{"compound": "YBi(PO₄)₂", "space_group": "#119", "system": "lead dopant on a bismuth site (Pb_Bi)", "method": "r2SCAN with HSE06 band edges", "(0/+1) level relative to the valence band maximum [eV]": 1.32, "(0/+1) level's depth below the conduction band minimum [eV]": 4.92, "(-1/0) level relative to the valence band maximum [eV]": 1.48, "(-1/0) level's depth below the conduction band minimum [eV]": 4.76}
{"compound": "a-O₆₃.₆₄La₁₈.₁₈Si₁₈.₁₈", "system": "niobium dopant on a lanthanum site (Nb_La), mean over sites", "method": "DFT-r2SCAN", "remark": "the same calculation in HSE06 failed its lab check; a learned potential made the glass", "(+1/+2) level relative to the valence band maximum [eV]": 2.64, "(0/+1) level relative to the valence band maximum [eV]": 3.38, "(-1/0) level relative to the valence band maximum [eV]": 4.07}
{"compound": "4H-SiC", "system": "cobalt dopant on a carbon site (Co_C), site 2a at 0 0 0.19", "method": "r2SCAN with HSE06 band edges", "(+1/+2) level relative to the valence band maximum [eV]": 0.53, "(+1/+2) level's depth below the conduction band minimum [eV]": 2.62, "(0/+1) level relative to the valence band maximum [eV]": 2.38, "(0/+1) level's depth below the conduction band minimum [eV]": 0.76, "(-1/0) level relative to the valence band maximum [eV]": 2.61, "(-1/0) level's depth below the conduction band minimum [eV]": 0.53}
{"compound": "a-O₆₃.₆₄Zr₁₈.₁₈Al₁₈.₁₈", "system": "vanadium dopant on a zirconium site, mean over sites", "method": "DFT-r2SCAN", "remark": "the same calculation in HSE06 failed its lab check; a learned potential made the glass", "(0/+1) level relative to the valence band maximum [eV]": 1.57, "(-1/0) level relative to the valence band maximum [eV]": 2.38, "(-2/-1) level relative to the valence band maximum [eV]": 3.70}
{"compound": "Ba₅P₂O₂", "space_group": "#46", "system": "vacancy on the oxygen sublattice (V_O), site 4a at 0 0 0.4", "method": "r2SCAN+rVV10 with HSE06 band edges", "(-1/0) level relative to the valence band maximum [eV]": 1.72, "(-1/0) level's depth below the conduction band minimum [eV]": 0.15}
{"compound": "Sc₂Mo₃O₁₂", "space_group": "#60", "system": "molybdenum antisite on the scandium site (Mo_Sc)", "method": "DFT-HSE06", "remark": "further charges may be stable", "(+2/+3) level relative to the valence band maximum [eV]": 1.59, "(+2/+3) level's depth below the conduction band minimum [eV]": 3.55, "(+1/+2) level relative to the valence band maximum [eV]": 2.39, "(+1/+2) level's depth below the conduction band minimum [eV]": 2.76, "(0/+1) level relative to the valence band maximum [eV]": 3.16, "(0/+1) level's depth below the conduction band minimum [eV]": 1.98}
{"compound": "Ba₂SrTeO₆", "space_group": "#148", "system": "nitrogen dopant on an oxygen site (N_O)", "method": "DFT-HSE06", "(0/+2) level relative to the valence band maximum [eV]": 1.53, "(0/+2) level's depth below the conduction band minimum [eV]": 3.75, "(-1/0) level relative to the valence band maximum [eV]": 2.40, "(-1/0) level's depth below the conduction band minimum [eV]": 2.88}
{"compound": "MgHg2Se3", "space_group": "Imm2", "system": "Mg vacancy", "method": "DFT-HSE06", "(+2/+4) level relative to the valence band maximum [eV]": 0.31, "(+2/+4) level's depth below the conduction band minimum [eV]": 0.66, "(0/+2) level relative to the valence band maximum [eV]": 0.60, "(0/+2) level's depth below the conduction band minimum [eV]": 0.37, "(-2/0) level relative to the valence band maximum [eV]": 0.66, "(-2/0) level's depth below the conduction band minimum [eV]": 0.31}
{"compound": "Ba2YAlSe5", "space_group": "P-1", "system": "Ba on Y's site", "method": "DFT-HSE06", "(-1/+1) level relative to the valence band maximum [eV]": 0.64, "(-1/+1) level's depth below the conduction band minimum [eV]": 1.89}
{"compound": "AgCuHgSiS₄", "space_group": "#82", "system": "fluorine dopant on a sulfur site (F_S)", "method": "DFT-HSE06", "(-1/+1) level relative to the valence band maximum [eV]": 1.29, "(-1/+1) level's depth below the conduction band minimum [eV]": 0.17}
{"compound": "Ba3(PO4)2", "space_group": "R-3m", "system": "La on Ba's site, site 3a at 0 0 0", "method": "r2SCAN with HSE06 band edges", "(-1/+1) level relative to the valence band maximum [eV]": 5.91, "(-1/+1) level's depth below the conduction band minimum [eV]": 1.09, "(-3/-1) level relative to the valence band maximum [eV]": 5.99, "(-3/-1) level's depth below the conduction band minimum [eV]": 1.01}
{"compound": "CaBi₆V₄O₂₀", "space_group": "#2", "system": "bismuth antisite on the calcium site (Bi_Ca)", "method": "DD-RSH-CAM", "remark": "further charges may be stable", "(0/+1) level relative to the valence band maximum [eV]": 2.50, "(0/+1) level's depth below the conduction band minimum [eV]": 2.45}
{"compound": "monoclinic HfO₂", "space_group": "#14", "system": "vacancy on the oxygen sublattice complexed with a fluorine dopant on an oxygen site (V_O–F_O)", "method": "DFT-r2SCAN", "(+2/+3) level relative to the valence band maximum [eV]": 2.71, "(+1/+2) level relative to the valence band maximum [eV]": 3.05, "(0/+1) level relative to the valence band maximum [eV]": 4.17, "(-1/0) level relative to the valence band maximum [eV]": 4.54, "(-2/-1) level relative to the valence band maximum [eV]": 4.71}
{"compound": "CaY₂O₄", "space_group": "#63", "system": "vacancy on the oxygen sublattice (V_O), site 4c at 0 0.47 0.25", "method": "DFT-HSE06", "remark": "further charges may be stable", "(+1/+2) level relative to the valence band maximum [eV]": 3.06, "(+1/+2) level's depth below the conduction band minimum [eV]": 1.66, "(0/+1) level relative to the valence band maximum [eV]": 4.34, "(0/+1) level's depth below the conduction band minimum [eV]": 0.38}
{"compound": "BiSe₂", "space_group": "#12", "system": "iodine dopant on a selenium site (I_Se), site 4i at 0.31 0 0.38", "method": "r2SCAN+rVV10 with HSE06 band edges", "(0/+1) level relative to the valence band maximum [eV]": 0.79, "(0/+1) level's depth below the conduction band minimum [eV]": 0.00}
{"compound": "BeO", "space_group": "#136", "system": "gallium dopant on a beryllium site (Ga_Be)", "method": "DD-RSH-CAM", "(-1/+1) level relative to the valence band maximum [eV]": 8.25, "(-1/+1) level's depth below the conduction band minimum [eV]": 3.08, "(-3/-1) level relative to the valence band maximum [eV]": 9.76, "(-3/-1) level's depth below the conduction band minimum [eV]": 1.58}
{"compound": "MgHg₂Cd₂Se₅", "space_group": "#119", "system": "vacancy on the cadmium sublattice (V_Cd)", "method": "DFT-HSE06", "(-2/+2) level relative to the valence band maximum [eV]": 0.54, "(-2/+2) level's depth below the conduction band minimum [eV]": 0.43}
{"compound": "InAsS4", "space_group": "I-4", "system": "interstitial H", "method": "DD-RSH-CAM", "(-1/+1) level relative to the valence band maximum [eV]": 2.16, "(-1/+1) level's depth below the conduction band minimum [eV]": 1.41}
{"compound": "ordered ZnSe₀.₇₅S₀.₂₅", "space_group": "#160", "system": "nitrogen dopant on a sulfur site (N_S)", "method": "DFT-HSE06", "(-1/0) level relative to the valence band maximum [eV]": 0.11, "(-1/0) level's depth below the conduction band minimum [eV]": 2.36}
{"compound": "CaZr(SO₄)₃", "space_group": "#161", "system": "native calcium interstitial (Caᵢ)", "method": "r2SCAN with HSE06 band edges", "remark": "further charges may be stable", "(+1/+2) level relative to the valence band maximum [eV]": 4.38, "(+1/+2) level's depth below the conduction band minimum [eV]": 1.52}
{"compound": "Mg6CdZnO8", "space_group": "P4/mmm", "system": "Al on Zn's site", "method": "DFT-HSE06", "remark": "further charges may be stable", "(0/+1) level relative to the valence band maximum [eV]": 2.94, "(0/+1) level's depth below the conduction band minimum [eV]": 0.02}
{"compound": "AlN", "system": "magnesium dopant on an aluminum site (Mg_Al)", "method": "DD-RSH-CAM", "remark": "further charges may be stable", "(-1/0) level relative to the valence band maximum [eV]": 1.36, "(-1/0) level's depth below the conduction band minimum [eV]": 5.11, "lab value": "AlN (P63mc): defect level above the valence band 510 meV (for Mg, acceptor, approximate value, optical and electrical measurements), defect level above the valence band 630 meV (for Mg, acceptor)"}
{"compound": "Sn₂TeSe₆", "space_group": "#12", "system": "native tellurium interstitial (Teᵢ)", "method": "DFT-HSE06", "(+3/+4) level relative to the valence band maximum [eV]": 0.49, "(+3/+4) level's depth below the conduction band minimum [eV]": 0.10}
{"compound": "monoclinic AlNbO₄", "system": "tungsten dopant on a niobium site (W_Nb)", "method": "r2SCAN with HSE06 band edges", "remark": "further charges may be stable", "(0/+1) level relative to the valence band maximum [eV]": 4.08}